First-principles data

formula & symmetry & method & remark & result \\
\hline
Mg2Zn4S3Te3 & Cm & PET-OMAD-S (machine-learned potential) & - & cell volume V 594.6 Å³; number of atoms in the cell 24 \\
molybdenum monocarbide (MoC) & P6$_3$/mmc, #194 & PBEsol & - & cell volume V (4 atoms) 41.08 Å³ \\
Na$_3$MoO$_5$ & I4/mmm, #139 & r²SCAN+rVV10 & - & cell volume V (36 atoms) 518.4 Å³ \\
Cr$_3$Ni$_3$Pd & Imm2, #44 & r2SCAN & - & cell volume V (Z = 2) 172.9 Å³ \\
CsAgPuCl$_6$ & P$\bar{3}$1c, #163 & r²SCAN+U & - & cell volume V (18 atoms) 654.7 Å³ \\
Sn$_2$Si$_3$ & C2/m, #12 & GFN1-xTB (tight binding) & - & cell volume V 505.6 Å³; number of formula units Z 4 \\
MgPtPdAl & F$\bar{4}$3m, #216 & EAM (force field) & - & cell volume V (16 atoms) 272.1 Å³; volume per atom 17.01 Å³ \\
Ag$_4$MoTe$_4$ & I$\bar{4}$2m, #121 & PET-OMat-S (machine-learned potential) & - & cell volume V (18 atoms) 544.5 Å³ \\
Zr$_5$Cu$_4$ & I4/mmm, #139 & r2SCAN & - & cell volume V (18 atoms) 324.4 Å³; volume per atom 18.02 Å³ \\
BiMo2O7(O3) & P21/m & r²SCAN+rVV10 & - & cell volume V (Z = 2) 365.3 Å³ \\
ZnAl2SeTe3 & P1 & PBEsol & - & cell volume V (7 atoms) 198.7 Å³; volume per atom 28.39 Å³ \\
In$_4$GaScP$_6$ & Pmm2, #25 & PBEsol & - & cell volume V (Z = 1) 293.9 Å³ \\
Zr$_2$FeCo & Fm$\bar{3}$m, #225 & r2SCAN & - & cell volume V 262.1 Å³; number of formula units Z 4 \\
WCo3 & I4/mmm & EAM (force field) & doubtful: it relaxed to a cell whose proportions differ from the given one's by over 8% & cell volume V (Z = 2) 97.90 Å³ \\
rock-salt HfN & Fm-3m & PET-OMat-S (machine-learned potential) & - & cell volume V (Z = 4) 93.20 Å³ \\
germanium diselenide (GeSe$_2$) & P2$_1$/c, #14 & r²SCAN+D3(BJ) & - & cell volume V 677.0 Å³; number of formula units Z 8 \\
ordered Cd$_{0.2}$Mg$_{0.8}$S$_{0.2}$Se$_{0.8}$ & Imm2, #44 & PET-OMat-S (machine-learned potential) & - & cell volume V (20 atoms) 535.0 Å³; volume per atom 26.75 Å³ \\
Ca$_4$Bi$_2$O & I4/mmm, #139 & LDA & - & cell volume V 348.0 Å³; number of formula units Z 2; volume per atom 24.86 Å³ \\
ordered Sr$_{0.5}$Ca$_{0.5}$Ir$_2$Ge$_2$ & Cmmm, #65 & MS-PBEl & - & cell volume V 368.4 Å³; number of atoms in the cell 20 \\
CsRbAg$_6$TeS$_3$ & Cm, #8 & HSE06 & - & cell volume V 825.1 Å³; number of formula units Z 2 \\
21R-SiC & R3m & PBEsol & - & cell volume V (hexagonal axes) 441.9 Å³; number of atoms in the cell 42; volume per atom 10.52 Å³ \\
ZrTi$_2$N$_3$ & Immm, #71 & MACE-MPA-0 (machine-learned potential) & - & cell volume V (12 atoms) 126.6 Å³ \\
gallium niobate (GaNbO$_4$) & P2/c, #13 & vdW-DF2 & - & cell volume V 137.9 Å³; number of atoms in the cell 12; volume per atom 11.49 Å³ \\
Ca$_3$NiIn$_3$Ge$_2$ & P$\bar{6}$2m, #189 & PBEsol & - & cell volume V (9 atoms) 195.9 Å³; volume per atom 21.76 Å³ \\
WNbC$_2$ & R3m, #160 & HSE12s+SOC & - & cell volume V (hexagonal axes) 128.2 Å³; number of atoms in the cell 12 \\
SnSi$_4$Ge$_2$C$_3$ & Cm, #8 & r2SCAN & - & cell volume V (Z = 2) 302.3 Å³ \\
Ti$_3$Al$_5$ & Pmmm, #47 & TM & - & cell volume V 125.3 Å³; number of formula units Z 1 \\
Cd2GeTe4 & I-4 & HSE06 & - & cell volume V 473.1 Å³; number of atoms in the cell 14 \\
ordered Cd$_{0.75}$Zn$_{0.25}$S$_{0.5}$Te$_{0.5}$ & R3m, #160 & PBEsol+D3(BJ) & - & cell volume V (hexagonal axes) 637.7 Å³; number of atoms in the cell 24 \\
tungsten (W) & - & PBEsol & - & cell volume V (2 atoms) 31.39 Å³ \\
Y$_3$GaSe$_2$ & C2/m, #12 & r2SCAN & - & cell volume V 596.2 Å³; number of atoms in the cell 24 \\
Ta$_3$Mg & P4/mmm, #123 & PBEsol & - & cell volume V (Z = 1) 72.78 Å³ \\